Calculated properties

## hexagonal Ga3CrSc2 [P6_3/mmc]
r2SCAN results
imaginary dielectric function ε2 (interband only) at 3 eV: 13
imaginary dielectric function ε2 (interband only) at 5 eV: 13

## AuScSnTe3 [Cmcm]
r2SCAN+rVV10 results
imaginary dielectric function ε2 (interband only) at 3 eV: 17
imaginary dielectric function ε2 (interband only) at 5 eV: 7.0

## ScNiB4 [I4/mmm]
r2SCAN results
imaginary dielectric function ε2 (interband only) at 3 eV: 12
imaginary dielectric function ε2 (interband only) at 5 eV: 7.4

## Sc3Ag4Sn4 [Immm]
r2SCAN results
imaginary dielectric function ε2 (interband only) at 0.5 eV: 34
imaginary dielectric function ε2 (interband only) at 0.75 eV: 23
imaginary dielectric function ε2 (interband only) at 1 eV: 21
imaginary dielectric function ε2 (interband only) at 1.25 eV: 20
imaginary dielectric function ε2 (interband only) at 1.5 eV: 24
imaginary dielectric function ε2 (interband only) at 2 eV: 23

## W2Cr [Cmcm]
r2SCAN results
imaginary dielectric function ε2 (interband only) at 0.5 eV: 68
imaginary dielectric function ε2 (interband only) at 0.75 eV: 48
imaginary dielectric function ε2 (interband only) at 1 eV: 36
imaginary dielectric function ε2 (interband only) at 1.25 eV: 32
imaginary dielectric function ε2 (interband only) at 1.5 eV: 34
imaginary dielectric function ε2 (interband only) at 2 eV: 28

## Li2NbO3 [Immm]
r2SCAN results
imaginary dielectric function ε2 (interband only) at 0.5 eV: 0.12
imaginary dielectric function ε2 (interband only) at 0.75 eV: 0.07
imaginary dielectric function ε2 (interband only) at 1 eV: 0.08
imaginary dielectric function ε2 (interband only) at 1.25 eV: 0.08
imaginary dielectric function ε2 (interband only) at 1.5 eV: 0.07
imaginary dielectric function ε2 (interband only) at 2 eV: 0.06

## tetragonal Au3CuTi4 [P4mm]
r2SCAN results
imaginary dielectric function ε2 (interband only) at 0.5 eV: 11
imaginary dielectric function ε2 (interband only) at 0.75 eV: 30
imaginary dielectric function ε2 (interband only) at 1 eV: 33
imaginary dielectric function ε2 (interband only) at 1.25 eV: 27
imaginary dielectric function ε2 (interband only) at 1.5 eV: 26
imaginary dielectric function ε2 (interband only) at 2 eV: 30

## tetragonal InZrSc2N [P4/mmm]
r2SCAN results
imaginary dielectric function ε2 (interband only) at 3 eV: 15
imaginary dielectric function ε2 (interband only) at 5 eV: 6.6

## monoclinic Al3ScYSi2 [Cm]
r2SCAN results
imaginary dielectric function ε2 (interband only) at 0.5 eV: 37
imaginary dielectric function ε2 (interband only) at 0.75 eV: 34
imaginary dielectric function ε2 (interband only) at 1 eV: 33
imaginary dielectric function ε2 (interband only) at 1.25 eV: 31
imaginary dielectric function ε2 (interband only) at 1.5 eV: 29
imaginary dielectric function ε2 (interband only) at 2 eV: 28

## orthorhombic PtTa3N [Cmcm]
r2SCAN results
imaginary dielectric function ε2 (interband only) at 0.5 eV: 80
imaginary dielectric function ε2 (interband only) at 0.75 eV: 59
imaginary dielectric function ε2 (interband only) at 1 eV: 40
imaginary dielectric function ε2 (interband only) at 1.25 eV: 34
imaginary dielectric function ε2 (interband only) at 1.5 eV: 29
imaginary dielectric function ε2 (interband only) at 2 eV: 25

## tetragonal AuIrLaGe2 [P4/nmm]
r2SCAN results
imaginary dielectric function ε2 (interband only) at 3 eV: 11
imaginary dielectric function ε2 (interband only) at 5 eV: 8.3

## orthorhombic Ir4NiMn3 [Pmmm]
r2SCAN results
imaginary dielectric function ε2 (interband only) at 0.5 eV: 93
imaginary dielectric function ε2 (interband only) at 0.75 eV: 66
imaginary dielectric function ε2 (interband only) at 1 eV: 48
imaginary dielectric function ε2 (interband only) at 1.25 eV: 38
imaginary dielectric function ε2 (interband only) at 1.5 eV: 34
imaginary dielectric function ε2 (interband only) at 2 eV: 39

## BaMg2Tl2 [I4/mmm]
r2SCAN results
imaginary dielectric function ε2 (interband only) at 3 eV: 9.1
imaginary dielectric function ε2 (interband only) at 5 eV: 4.3

## orthorhombic AuPd2La [Pmma]
r2SCAN results
imaginary dielectric function ε2 (interband only) at 3 eV: 13
imaginary dielectric function ε2 (interband only) at 5 eV: 7.0

## rhombohedral ZnAu4MgSc2 [R-3m]
r2SCAN results
imaginary dielectric function ε2 (interband only) at 0.5 eV: 118
imaginary dielectric function ε2 (interband only) at 0.75 eV: 55
imaginary dielectric function ε2 (interband only) at 1 eV: 24
imaginary dielectric function ε2 (interband only) at 1.25 eV: 12
imaginary dielectric function ε2 (interband only) at 1.5 eV: 7.7
imaginary dielectric function ε2 (interband only) at 2 eV: 5.5

## orthorhombic CuTiP [Pnma]
r2SCAN results
imaginary dielectric function ε2 (interband only) at 3 eV: 14
imaginary dielectric function ε2 (interband only) at 5 eV: 8.5

## tetragonal GaLa2Sb4 [P-4m2]
r2SCAN+rVV10 results
imaginary dielectric function ε2 (interband only) at 0.5 eV: 34
imaginary dielectric function ε2 (interband only) at 0.75 eV: 18
imaginary dielectric function ε2 (interband only) at 1 eV: 14
imaginary dielectric function ε2 (interband only) at 1.25 eV: 12
imaginary dielectric function ε2 (interband only) at 1.5 eV: 12
imaginary dielectric function ε2 (interband only) at 2 eV: 14

## MoSi2-type AlAu2
r2SCAN results
imaginary dielectric function ε2 (interband only) at 0.5 eV: 6.5
imaginary dielectric function ε2 (interband only) at 0.75 eV: 8.8
imaginary dielectric function ε2 (interband only) at 1 eV: 14
imaginary dielectric function ε2 (interband only) at 1.25 eV: 23
imaginary dielectric function ε2 (interband only) at 1.5 eV: 21
imaginary dielectric function ε2 (interband only) at 2 eV: 19

## orthorhombic AuBa2As3 [Fmmm]
r2SCAN+rVV10 results
imaginary dielectric function ε2 (interband only) at 0.5 eV: 9.8
imaginary dielectric function ε2 (interband only) at 0.75 eV: 5.6
imaginary dielectric function ε2 (interband only) at 1 eV: 9.5
imaginary dielectric function ε2 (interband only) at 1.25 eV: 11
imaginary dielectric function ε2 (interband only) at 1.5 eV: 11
imaginary dielectric function ε2 (interband only) at 2 eV: 15

## CuZnIn2 [Amm2]
r2SCAN results
imaginary dielectric function ε2 (interband only) at 0.5 eV: 63
imaginary dielectric function ε2 (interband only) at 0.75 eV: 75
imaginary dielectric function ε2 (interband only) at 1 eV: 36
imaginary dielectric function ε2 (interband only) at 1.25 eV: 32
imaginary dielectric function ε2 (interband only) at 1.5 eV: 35
imaginary dielectric function ε2 (interband only) at 2 eV: 24

## orthorhombic SnNiDy [Pnma]
r2SCAN results
imaginary dielectric function ε2 (interband only) at 0.5 eV: 34
imaginary dielectric function ε2 (interband only) at 0.75 eV: 18
imaginary dielectric function ε2 (interband only) at 1 eV: 20
imaginary dielectric function ε2 (interband only) at 1.25 eV: 19
imaginary dielectric function ε2 (interband only) at 1.5 eV: 19
imaginary dielectric function ε2 (interband only) at 2 eV: 14

## Ba2Pd6AlP [R-3m]
r2SCAN results
imaginary dielectric function ε2 (interband only) at 0.5 eV: 28
imaginary dielectric function ε2 (interband only) at 0.75 eV: 35
imaginary dielectric function ε2 (interband only) at 1 eV: 33
imaginary dielectric function ε2 (interband only) at 1.25 eV: 28
imaginary dielectric function ε2 (interband only) at 1.5 eV: 20
imaginary dielectric function ε2 (interband only) at 2 eV: 16

## monoclinic Zn5Rh2Ca5 [C2/m]
r2SCAN results
imaginary dielectric function ε2 (interband only) at 0.5 eV: 76
imaginary dielectric function ε2 (interband only) at 0.75 eV: 47
imaginary dielectric function ε2 (interband only) at 1 eV: 27
imaginary dielectric function ε2 (interband only) at 1.25 eV: 21
imaginary dielectric function ε2 (interband only) at 1.5 eV: 16
imaginary dielectric function ε2 (interband only) at 2 eV: 12

## tetragonal Al2NbTi [I-4m2]
r2SCAN results
imaginary dielectric function ε2 (interband only) at 3 eV: 16
imaginary dielectric function ε2 (interband only) at 5 eV: 7.3

## monoclinic Zn2Ba3Sb4 [C2/m]
r2SCAN+rVV10 results
imaginary dielectric function ε2 (interband only) at 3 eV: 15
imaginary dielectric function ε2 (interband only) at 5 eV: 7.2

## tetragonal Mg2YSi2 [I4/mmm]
r2SCAN results
imaginary dielectric function ε2 (interband only) at 0.5 eV: 52
imaginary dielectric function ε2 (interband only) at 0.75 eV: 27
imaginary dielectric function ε2 (interband only) at 1 eV: 19
imaginary dielectric function ε2 (interband only) at 1.25 eV: 17
imaginary dielectric function ε2 (interband only) at 1.5 eV: 14
imaginary dielectric function ε2 (interband only) at 2 eV: 15

## Ca4AgIn12 [Im-3m]
r2SCAN results
imaginary dielectric function ε2 (interband only) at 3 eV: 7.9
imaginary dielectric function ε2 (interband only) at 5 eV: 4.7

## Ba5O4 [I4/m]
r2SCAN+rVV10 results
imaginary dielectric function ε2 (interband only) at 0.5 eV: 2.8
imaginary dielectric function ε2 (interband only) at 0.75 eV: 1.3
imaginary dielectric function ε2 (interband only) at 1 eV: 1.2
imaginary dielectric function ε2 (interband only) at 1.25 eV: 1.0
imaginary dielectric function ε2 (interband only) at 1.5 eV: 0.70
imaginary dielectric function ε2 (interband only) at 2 eV: 0.72

## Mg2NbRh5B2 [P4/mbm]
r2SCAN results
imaginary dielectric function ε2 (interband only) at 3 eV: 18
imaginary dielectric function ε2 (interband only) at 5 eV: 9.0

## Pt2Cu2Au [Cmmm]
r2SCAN results
imaginary dielectric function ε2 (interband only) at 0.5 eV: 66
imaginary dielectric function ε2 (interband only) at 0.75 eV: 55
imaginary dielectric function ε2 (interband only) at 1 eV: 42
imaginary dielectric function ε2 (interband only) at 1.25 eV: 34
imaginary dielectric function ε2 (interband only) at 1.5 eV: 29
imaginary dielectric function ε2 (interband only) at 2 eV: 17

## orthorhombic W3V4Nb [Pmmm]
r2SCAN results
imaginary dielectric function ε2 (interband only) at 0.5 eV: 58
imaginary dielectric function ε2 (interband only) at 0.75 eV: 25
imaginary dielectric function ε2 (interband only) at 1 eV: 22
imaginary dielectric function ε2 (interband only) at 1.25 eV: 22
imaginary dielectric function ε2 (interband only) at 1.5 eV: 22
imaginary dielectric function ε2 (interband only) at 2 eV: 25

## hexagonal Al4Ag6Ca [P-6m2]
r2SCAN results
imaginary dielectric function ε2 (interband only) at 0.5 eV: 113
imaginary dielectric function ε2 (interband only) at 0.75 eV: 68
imaginary dielectric function ε2 (interband only) at 1 eV: 41
imaginary dielectric function ε2 (interband only) at 1.25 eV: 26
imaginary dielectric function ε2 (interband only) at 1.5 eV: 15
imaginary dielectric function ε2 (interband only) at 2 eV: 13